DFT results

[r²SCAN] Be₂Co₄SiTi (I4/mmm, #139): cell volume = 160.6 Å³, number of atoms in the cell = 16, volume per atom = 10.04 Å³
[PET-OMAD-S (machine-learned potential)] ordered Na₀.₅Li₀.₅Br (P4/mmm, #123): cell volume = 92.96 Å³, number of atoms in the cell = 4
[AM05] Ga₃N₄Sc (P4̄3m, #215): cell volume = 96.53 Å³, number of formula units Z = 1, volume per atom = 12.07 Å³
[MS2] cesium tetrachloromercurate (Pnma, #62): cell volume (28 atoms) = 1042 Å³, volume per atom = 37.20 Å³
[GGA-PBEsol] AlInS₄Si (I222, #23): cell volume = 340.2 Å³, number of formula units Z = 2
[r2SCAN+rVV10] Ge₂O₃Sn (P2₁/m, #11): cell volume = 183.8 Å³, number of formula units Z = 2
[r2SCAN+D4] wurtzite gallium(III) nitride: cell volume (Z = 2) = 45.20 Å³
[GGA-PBEsol] GeO₄Si (P2₁/c, #14): cell volume = 105.5 Å³, number of formula units Z = 2, volume per atom = 8.796 Å³
[GGA-PBEsol] CdPbSe₂ (Pmc2₁, #26): cell volume (Z = 2) = 253.8 Å³, volume per atom = 31.72 Å³
[GGA-PBEsol] AlO₈ScTa₂ (I4̄, #82): cell volume = 242.5 Å³, number of atoms in the cell = 24
[LAK] NbW₄Zr (F4̄3m, #216): cell volume (Z = 4) = 440.8 Å³
[PBE+D3(BJ)] CuScF2I2 (P4mm): cell volume = 127.8 Å³, number of formula units Z = 1
[r2SCAN+rVV10] Bi₁₃I₆Ni₄ (P2/m, #10): cell volume = 763.4 Å³, number of formula units Z = 1
[HSE] CsHgBO3 (P213): cell volume (Z = 4) = 463.0 Å³
[r²SCAN] Al₂As₃In₂P (Cm, #8): cell volume (16 atoms) = 398.2 Å³, volume per atom = 24.89 Å³
[r2SCAN+rVV10] HfN₂Sn (R3m, #160): cell volume (hexagonal axes) = 184.4 Å³, number of atoms in the cell = 12
[r²SCAN] La4Ag3Au (Pmm2): cell volume = 227.8 Å³, number of atoms in the cell = 8, volume per atom = 28.48 Å³
[MACE-MPA-0 (machine-learned potential)] HLaO (Fddd, #70): cell volume (48 atoms) = 825.4 Å³
[PBEsol+D3] LiIn2AsTe2 (I-4m2): cell volume = 362.4 Å³, number of atoms in the cell = 12, volume per atom = 30.20 Å³
[GGA-PBEsol] La₃P₂S (Immm, #71): cell volume = 311.8 Å³, number of atoms in the cell = 12, volume per atom = 25.98 Å³
[GGA-PBEsol] chalcopyrite-type ZGP: cell volume = 314.4 Å³, number of atoms in the cell = 16
[r²SCAN] YAg5S4 (Immm): cell volume (Z = 2) = 420.8 Å³
[rVV10] sodium tin bromide (Cmc2₁, #36): cell volume = 642.3 Å³, number of atoms in the cell = 20
[RPBE] Ba₂O₉SrTi₃ (P3m1, #156): cell volume (15 atoms) = 204.3 Å³